Computed values

formula; symmetry; experimental value; functional; result
Ba2Ag3In2; Cmcm; -; r²SCAN; "shear elastic modulus 16.4 GPa; Young modulus 43.3 GPa; Poisson's ratio 0.32; mass density 6.80 g cm⁻³; hydrostatic bulk modulus 40.3 GPa; universal anisotropy index A^U 0.89"
Cs2Ba2OTe2; I4/mmm; -; r²SCAN; V/N 40.6 Å3/atom
Li2CePN; I4/mcm; -; r²SCAN; "effective hole mass parallel to the ab plane 37 m_0; effective hole mass along the crystallographic c axis 0.46 m_0"
Ba2MgMoO6; Fm-3m; -; r²SCAN; "energy above the convex hull 0.0 meV per atom; cohesive energy E_c 5.74 eV per atom; mass density 6.14 g cm⁻³"
Ba2GeBi5; I4mm; -; r2SCAN+rVV10; "imaginary dielectric function ε_2 (interband only) at 0.5 eV 51; imaginary dielectric function ε_2 (interband only) at 0.75 eV 39; imaginary dielectric function ε_2 (interband only) at 1 eV 30; imaginary dielectric function ε_2 (interband only) at 1.25 eV 25; imaginary dielectric function ε_2 (interband only) at 1.5 eV 24; imaginary dielectric function ε_2 (interband only) at 2 eV 22"
Sr2GdBiO6; P21/c; -; r²SCAN; V/N 15.1 Å3/atom
ErRhIn; P-62m; -; r²SCAN; "imaginary dielectric function ε_2 (interband only) at 0.5 eV 101; imaginary dielectric function ε_2 (interband only) at 0.75 eV 70; imaginary dielectric function ε_2 (interband only) at 1 eV 36; imaginary dielectric function ε_2 (interband only) at 1.25 eV 28; imaginary dielectric function ε_2 (interband only) at 1.5 eV 18; imaginary dielectric function ε_2 (interband only) at 2 eV 13"
pyrite iron disulfide; Pa-3; static permittivity = 26.31 (infrared reflectivity oscillator fit); r2SCANh; ε(0) 12.4